Computed values

At the r2SCAN+U level, the bismuth magnesium manganese oxide Bi2MgMnO6 (space group R3, no. 146) shows an electrons per atom (filled shells, Bi 6s) of 1.8, a band centre from the valence band top (filled shells, Bi 6s) of -8.36 eV, an electrons per atom (filled shells, Bi 6p) of 1.3, a band centre from the valence band top (filled shells, Bi 6p) of -3.62 eV, an electrons per atom (filled shells, Mn 3d) of 4.8 and a band centre from the valence band top (filled shells, Mn 3d) of -4.06 eV.
At the r2SCAN level, La2FeC2 (space group C2/m) shows an electrons per atom (filled shells, La 5d) of 2.1, an electrons per atom (filled shells, La 4f) of 0.2, a band centre from the Fermi level (filled shells, La 4f) of -1.86 eV, an electrons per atom (filled shells, Fe 3d) of 6.6, a band centre from the Fermi level (filled shells, Fe 3d) of -2.59 eV and an electrons per atom (filled shells, C 2p) of 3.2.
According to r2SCAN+rVV10, BrC7F4N (space group Pna21, no. 33) has an electrons per atom (filled shells, C 2p) of 2.4, a band centre from the valence band top (filled shells, C 2p) of -5.56 eV, an electrons per atom (filled shells, N 2p) of 3.5, a band centre from the valence band top (filled shells, N 2p) of -3.02 eV, an electrons per atom (filled shells, Br 4p) of 4.9 and a band centre from the valence band top (filled shells, Br 4p) of -2.16 eV.
According to r2SCAN, the francium lithium fluoride Fr3LiF4 (space group C2/m, no. 12) has an electrons per atom (filled shells, F 2p) of 5.8 and a band centre from the valence band top (filled shells, F 2p) of -0.60 eV.
According to r2SCAN, LaPtZn2 intermetallic (space group Cmcm, no. 63) has an electrons per atom (filled shells, Zn 3d) of 10 and a band centre from the Fermi level (filled shells, Zn 3d) of -7.31 eV.
At the r2SCAN+U level, Tl2Co(H2P2O7)2·2H2O (space group P-1, no. 2) shows an electrons per atom (filled shells, H 1s) of 0.4, a band centre from the valence band top (filled shells, H 1s) of -7.95 eV, an electrons per atom (filled shells, P 3p) of 1.1, a band centre from the valence band top (filled shells, P 3p) of -6.27 eV, an electrons per atom (filled shells, O 2p) of 5.0 and a band centre from the valence band top (filled shells, O 2p) of -3.95 eV.
At the r2SCAN+U level, the potassium thallium molybdenum fluoride K2TlMoF6 (space group P21/c, no. 14) shows an electrons per atom (filled shells, K 3p) of 6.0, a band centre from the valence band top (filled shells, K 3p) of -12.53 eV, an electrons per atom (filled shells, Tl 6s) of 1.9, a band centre from the valence band top (filled shells, Tl 6s) of -3.53 eV, an electrons per atom (filled shells, Tl 6p) of 0.4 and a band centre from the valence band top (filled shells, Tl 6p) of -4.57 eV.
According to r2SCAN+U, the rubidium potassium plutonium fluoride RbK2PuF6 (space group P21/c, no. 14) has an electrons per atom (filled shells, Pu 5f) of 5.2, a band centre from the valence band top (filled shells, Pu 5f) of -0.50 eV, an electrons per atom (filled shells, F 2p) of 5.6 and a band centre from the valence band top (filled shells, F 2p) of -5.12 eV.
At the r2SCAN level, LaYMg6 intermetallic (space group P-6m2, no. 187) shows an electrons per atom (filled shells, La 5d) of 3.4, a band centre from the Fermi level (filled shells, La 5d) of -1.09 eV, an electrons per atom (filled shells, La 4f) of 0.1, a band centre from the Fermi level (filled shells, La 4f) of -0.67 eV, an electrons per atom (filled shells, Y 4d) of 2.8 and a band centre from the Fermi level (filled shells, Y 4d) of -0.97 eV.
At the r2SCAN+rVV10 level, AsS (space group Pbcn) shows an electrons per atom (filled shells, As 4s) of 1.8, a band centre from the valence band top (filled shells, As 4s) of -10.51 eV, an electrons per atom (filled shells, As 4p) of 2.9, an electrons per atom (filled shells, S 3p) of 4.4 and a band centre from the valence band top (filled shells, S 3p) of -3.31 eV.
At the r2SCAN+U level, CrTiO4 (space group P2/c) shows an electrons per atom (filled shells, Cr 3d) of 3.9, a band centre from the valence band top (filled shells, Cr 3d) of -3.42 eV, an electrons per atom (filled shells, Ti 3d) of 1.9, a band centre from the valence band top (filled shells, Ti 3d) of -4.09 eV, an electrons per atom (filled shells, O 2p) of 4.9 and a band centre from the valence band top (filled shells, O 2p) of -3.49 eV.
At the r2SCAN level, SrMgAgAu2 intermetallic (space group I-4m2, no. 119) shows an electrons per atom (filled shells, Ag 4d) of 9.9, a band centre from the Fermi level (filled shells, Ag 4d) of -4.85 eV, an electrons per atom (filled shells, Au 5d) of 9.8 and a band centre from the Fermi level (filled shells, Au 5d) of -4.72 eV.
At the r2SCAN level, La2Ni3Al5 intermetallic (space group Ibam, no. 72) shows an electrons per atom (filled shells, La 5d) of 2.4, a band centre from the Fermi level (filled shells, La 5d) of -2.32 eV, an electrons per atom (filled shells, La 4f) of 0.2, a band centre from the Fermi level (filled shells, La 4f) of -1.58 eV, an electrons per atom (filled shells, Ni 3d) of 8.9 and a band centre from the Fermi level (filled shells, Ni 3d) of -1.93 eV.
At the r2SCAN level, the potassium lithium chromium oxide KLiCrO4 (space group Pna21, no. 33) shows an electrons per atom (filled shells, K 3p) of 6.0, a band centre from the valence band top (filled shells, K 3p) of -10.81 eV, an electrons per atom (filled shells, Cr 3d) of 3.9, a band centre from the valence band top (filled shells, Cr 3d) of -3.42 eV, an electrons per atom (filled shells, O 2p) of 4.8 and a band centre from the valence band top (filled shells, O 2p) of -1.81 eV.
At the r2SCAN+rVV10 level, RbNaCd2Cl6 (space group C2/c) shows an electrons per atom (filled shells, Rb 4p) of 6.0, a band centre from the valence band top (filled shells, Rb 4p) of -8.37 eV, an electrons per atom (filled shells, Cd 4d) of 10, a band centre from the valence band top (filled shells, Cd 4d) of -6.68 eV, an electrons per atom (filled shells, Cl 3p) of 5.7 and a band centre from the valence band top (filled shells, Cl 3p) of -1.23 eV.
According to r2SCAN, MnNi2Al5 intermetallic (space group I4/mmm, no. 139) has an electrons per atom (filled shells, Mn 3d) of 5.9, a band centre from the Fermi level (filled shells, Mn 3d) of -2.66 eV, an electrons per atom (filled shells, Ni 3d) of 9.0, a band centre from the Fermi level (filled shells, Ni 3d) of -2.59 eV, an electrons per atom (filled shells, Al 3p) of 2.3 and a band centre from the Fermi level (filled shells, Al 3p) of -4.51 eV.
At the r2SCAN level, the palladium platinum germanide Pd5Pt4Ge4 (space group I4/m, no. 87) shows an electrons per atom (filled shells, Pd 4d) of 9.3, a band centre from the Fermi level (filled shells, Pd 4d) of -3.18 eV, an electrons per atom (filled shells, Pt 5d) of 9.0, a band centre from the Fermi level (filled shells, Pt 5d) of -3.67 eV, an electrons per atom (filled shells, Ge 4s) of 1.4 and a band centre from the Fermi level (filled shells, Ge 4s) of -9.76 eV.
At the r2SCAN level, the manganese nickel copper nitride MnNi2CuN (space group P4/mmm, no. 123) shows an electrons per atom (filled shells, Mn 3d) of 5.5, a band centre from the Fermi level (filled shells, Mn 3d) of -3.17 eV, an electrons per atom (filled shells, Ni 3d) of 8.8, a band centre from the Fermi level (filled shells, Ni 3d) of -1.89 eV, an electrons per atom (filled shells, Cu 3d) of 9.8 and a band centre from the Fermi level (filled shells, Cu 3d) of -2.73 eV.
According to r2SCAN+rVV10, the strontium bismuth fluoride Sr3Bi2F (space group Pnma, no. 62) has an electrons per atom (filled shells, Bi 6s) of 1.8, a band centre from the Fermi level (filled shells, Bi 6s) of -9.97 eV, an electrons per atom (filled shells, Bi 6p) of 4.7, a band centre from the Fermi level (filled shells, Bi 6p) of -1.29 eV, an electrons per atom (filled shells, F 2p) of 5.8 and a band centre from the Fermi level (filled shells, F 2p) of -6.41 eV.
At the r2SCAN level, CFrLiO3 (space group P21/c, no. 14) shows an electrons per atom (filled shells, C 2p) of 1.4, a band centre from the valence band top (filled shells, C 2p) of -5.75 eV, an electrons per atom (filled shells, O 2p) of 4.9 and a band centre from the valence band top (filled shells, O 2p) of -2.87 eV.
At the r2SCAN+rVV10 level, Rb2KAg3Bi2 intermetallic (space group R-3m, no. 166) shows an electrons per atom (filled shells, Rb 4p) of 6.0, a band centre from the valence band top (filled shells, Rb 4p) of -11.61 eV, an electrons per atom (filled shells, K 3p) of 6.0, a band centre from the valence band top (filled shells, K 3p) of -14.89 eV, an electrons per atom (filled shells, Ag 4d) of 9.9 and a band centre from the valence band top (filled shells, Ag 4d) of -3.90 eV.
According to r2SCAN, the strontium rhodium gallium antimonide Sr2Rh4GaSb3 (space group P-4m2, no. 115) has an electrons per atom (filled shells, Sb 5s) of 1.6, a band centre from the Fermi level (filled shells, Sb 5s) of -10.19 eV, an electrons per atom (filled shells, Sb 5p) of 3.5 and a band centre from the Fermi level (filled shells, Sb 5p) of -3.73 eV.
At the r2SCAN+rVV10 level, BaLaPt (space group P-3m1) shows an electrons per atom (filled shells, Ba 5p) of 5.9, a band centre from the Fermi level (filled shells, Ba 5p) of -14.51 eV, an electrons per atom (filled shells, La 5d) of 2.3, a band centre from the Fermi level (filled shells, La 5d) of -2.33 eV, an electrons per atom (filled shells, La 4f) of 0.2 and a band centre from the Fermi level (filled shells, La 4f) of -3.04 eV.
According to r2SCAN+rVV10, Bi3Cl3O4Sr (space group I4mm, no. 107) has an electrons per atom (filled shells, Cl 3p) of 5.6 and a band centre from the valence band top (filled shells, Cl 3p) of -3.05 eV.